Calculated properties

HSE06 gives a substitutional Ni impurity at the Cr site in A15 Cr3Ge (1 in 24) a ΔE_sub of -0.05 eV. PBEsol+D3(BJ) gives Ca2MgO3 [P-3m1] an average volume per atom of 11.9 Å3/atom. r2SCAN+U predicts that AgFeCr2O8 [P-3m1] has an E_form of -1.45 eV per atom. r2SCAN shifted to the HSE06 gap predicts that tetragonal double perovskite strontium zinc tungstate has a n_o(589 nm) of 2.14 and a n_c(589 nm) of 2.15. r2SCAN+rVV10 gives Tl2Cd3Cl8 [C2/m] an EFG V_zz (Tl) of -7.45 ×10²¹ V/m² and a (V_xx − V_yy)/V_zz at the Tl site of 0.28. r²SCAN gives LiPdRhF6 [P-31c] an electron DOS effective mass of 23 mₑ, a N_c at 300 K of 2.8e+21 cm⁻³, a splitting between the lowest CB and the next like-spin CB of 0.00 eV, an effective mass (holes) of 10 mₑ, a hole density-of-states effective mass of 20 mₑ and a valence band effective density of states N_v at 300 K of 2.2e+21 cm⁻³. PBEsol with spin–orbit coupling predicts that dihafnium sulfide [P63/mmc] has a Drude plasma frequency in the a direction of 3.0 eV and a c-axis plasma frequency of 3.2 eV. r²SCAN predicts that Rb2Cd3O4 [C2/c] has an electron DOS effective mass of 0.29 mₑ, a N_c at 300 K of 3.9e+18 cm⁻³, an energy distance from the lowest conduction band to the next of 2.58 eV, an effective mass (holes) of 2.9 mₑ, a hole density-of-states effective mass of 3.6 mₑ and a valence band effective density of states N_v at 300 K of 1.7e+20 cm⁻³. r2SCAN with hybrid band edges predicts that a-Ta0.8Hf0.2O2.06N0.23/GaN (remark: a learned potential made the glass; this method failed a lab check: barrier for electrons) has a CBO (barrier for electrons) of 1.359 eV. r2SCAN+rVV10 gives AuIn2Se [Cmc21] a calculated band gap E_g of 0.00 eV. r²SCAN predicts that a neutral vacant Ga site (next to 1 Ga and 1 Pd) in Sr3PdGa3 [P-1] (28-atom cell) has a mean density of states in a window of roughly ±0.4 eV centred on E_F of 0.662 states/eV per atom. r2SCAN+rVV10 shifted to the HSE06 gap gives Ba3Ga2Bi4 [C2/c] a calculated E_onset − E_g of 0.29 eV, a direct absorption edge (α = 10 μm⁻¹) of 1.32 eV, a direct contribution to the absorption coefficient at 589 nm of 40 per μm and a photovoltaic efficiency limit of a 0.5 μm film from direct optical transitions of 8.3 %.